DFT results

| formula | symmetry | case | theory | LDA energy relative to the mixture of competing phases [meV per atom] |
|---|---|---|---|---|
| ZrBe2 | P6/mmm | compare: mixture | LDA against the same mixture relaxed again | 57 |